Simulation summary

[PBEsol] cesium gold bromide (Cs3Au2Br) (Immm): unit-cell volume = 549.3 Å³, number of formula units Z = 2, volume per atom = 45.78 Å³
[Stillinger-Weber (force field)] Zn6S5Se (P31m): unit-cell volume = 245.5 Å³, number of formula units Z = 1
[MS-PBEl] TiIrAs (P-62m): unit-cell volume (Z = 3) = 136.3 Å³
[SCAN] tricopper arsenide (Pm-3m): unit-cell volume = 90.45 Å³, number of atoms in the cell = 4, volume per atom = 22.61 Å³
[r2SCAN] radium indium ruthenium oxide (Ra2InRuO6) (Fm-3m): unit-cell volume (Z = 4) = 574.4 Å³
[r2SCAN+U] LiCoTiNbO6 (R3): unit-cell volume (hexagonal axes, Z = 3) = 314.1 Å³
[PBEsol] Cd2Os2O7 (Fd-3m): unit-cell volume (88 atoms) = 1050 Å³
[r2SCAN] YIrSn (Pnma): unit-cell volume (Z = 4) = 254.4 Å³
[MACE-MPA-0 (machine-learned potential)] corundum-type titanium(III) oxide: unit-cell volume (hexagonal axes, Z = 6) = 316.8 Å³
[HSE06+D3(BJ)] selenium (C2/m): unit-cell volume (4 atoms) = 102.2 Å³
[TM] HfZrMn2Fe2P4 (C222): unit-cell volume (20 atoms) = 252.5 Å³
[PET-MAD-S 1.6+D3(BJ) (machine-learned potential)] SnThK2Se2S2 (P2/m): unit-cell volume (Z = 1) = 233.5 Å³, volume per atom = 29.19 Å³
[r2SCAN] intermetallic MnPt5 (Cmmm): unit-cell volume (Z = 2) = 181.2 Å³
[GFN1-xTB (tight binding)] ordered Si0.5Ge0.5 (R-3m): unit-cell volume (hexagonal axes, 12 atoms) = 276.4 Å³
[revTPSS] cubic Laves phase Mo2Hf: unit-cell volume (24 atoms) = 423.1 Å³, volume per atom = 17.63 Å³
[PET-OMAD-S (machine-learned potential)] ordered ZnTe0.75S0.25 (P-43m): unit-cell volume (8 atoms) = 205.1 Å³, volume per atom = 25.64 Å³
[r2SCAN+rVV10] rubidium calcium bismuth arsenide (Rb2Ca2BiAs) (P4mm): unit-cell volume (Z = 1) = 228.8 Å³, volume per atom = 38.13 Å³
[PET-MAD-S 1.6 (machine-learned potential)] Cd6S2SeTe3 (Cm): unit-cell volume (Z = 2) = 734.4 Å³
[LDA] GeSi2 (Imma): unit-cell volume = 246.3 Å³, number of formula units Z = 4
[r2SCAN] intermetallic TaW2Ti4Cr2 (C2/m): unit-cell volume (Z = 2) = 277.8 Å³
[HSE06] intermetallic Li5MnPt6 (Immm) (remark: not the ground state): unit-cell volume = 332.7 Å³, number of formula units Z = 2
[PBEsol] intermetallic Hf2PtNi3Al2 (P3m1): unit-cell volume (8 atoms) = 117.8 Å³
[r2SCAN] intermetallic YPt6In2 (R3m): unit-cell volume (hexagonal axes, Z = 3) = 519.5 Å³
[r2SCAN+rVV10] InLiP2Se6 (P-31c): unit-cell volume (Z = 2) = 480.2 Å³
[r2SCAN-L] intermetallic Nb2VAu2 (I4/mmm): unit-cell volume (Z = 2) = 170.2 Å³
[SG4] ordered LuAl0.5Ga0.5C (Pm): unit-cell volume (6 atoms) = 88.86 Å³
[PBEsol] barium scandium sulfide (Ba3Sc2S6) (I4/mmm): unit-cell volume (22 atoms) = 592.8 Å³
[PET-OMat-S (machine-learned potential)] Co2PtNi9 (P-3m1): unit-cell volume = 135.3 Å³, number of atoms in the cell = 12
[HSE06] sodium mercury sulfide (Na2HgS2) (I4/mmm): unit-cell volume (10 atoms) = 263.8 Å³
[r2SCAN] CaBeC2O6 (C2): unit-cell volume (Z = 2) = 253.0 Å³, volume per atom = 12.65 Å³
[PET-MAD-S 1.6 (machine-learned potential)] Ta3CN2 (Amm2): unit-cell volume = 280.6 Å³, number of atoms in the cell = 24, volume per atom = 11.69 Å³
[PBE] Hg3Cd5S4Se4 (R3m): unit-cell volume (hexagonal axes) = 1358 Å³, number of formula units Z = 3